Simulation summary

* intermetallic Ta2WRu4Co [C2/m]: PET-OMat-S (machine-learned potential) (remark: without LO-TO splitting) highest zone-center phonon frequency 230 cm⁻¹
* AlMgSbTe [Pna21]: HSE06 calculated band gap 2.40 eV
* lithium calcium neptunium sulfide (Li3Ca2NpS6) [C2/m]: r2SCAN mean electron effective mass 4.30 electron masses
* DyPS4 [I41/acd], F substituting for S (F_S), 32g (0.09, 0.11, 0.0): r2SCAN with HSE06 band edges emission width at 300 K (electron capture at charge 0) 0.55 eV
* calcium zirconium rhodium arsenide (Ca2ZrRh4As3) [P-4m2]: r2SCAN plasma frequency 2.61 eV, rms Fermi velocity 3.39 ×10⁵ m/s, resistivity times mean free path 25.3 ×10⁻¹⁶ Ω m², lowest plasma frequency 2.32 eV, highest plasma frequency 2.74 eV, resistivity times mean free path along best axis 23.3 ×10⁻¹⁶ Ω m²
* cerium boride (CeB4) [P4/mbm]: HSE06 lattice constant a 7.230 Å, lattice constant c 4.121 Å [experiment: a = 7.205, c = 4.09 Å (UB4 type, X-ray diffraction)]
* LiZr(CO3)(PO4) [P21]: r2SCAN mean electron effective mass 5.30 electron masses
* Al2SSe2 [Imm2]: vdW-DF-cx calculated band gap 2.25 eV